First-principles data

crystal; space group; theory; remark; net magnetic moment [μB per formula unit]
Hf2NbTiO8; #111; DFT-r2SCAN; another spin order may be lower; 1.00
Ba2Sc2O5; #123; DFT-r2SCAN; -; 0.00
CrV3Se8; R-3m; r²SCAN+rVV10; -; 0.34
BiAlTe; #166; r²SCAN+rVV10; -; 0.00
MgMnZn2N; #123; LAK; not the ground state; 3.79
Ni8Li3Cu; #164; DFT-r2SCAN; another spin order may be lower; 4.60
sodium monophosphide (NaP); #19; DFT-HSE06; -; 0.00
La2Pt3GaSi4; #115; DFT-r2SCAN; -; 0.00
Sc2FeSe4; Fd-3m; DFT (LDA); another spin order may be lower; 4.00
AgZn2InTe4; #121; HSE06+D3; -; 0.00
Sc3TlB; #221; DFT-r2SCAN; -; 0.00
FePt3Ni4; #71; DFT (LDA); -; 6.60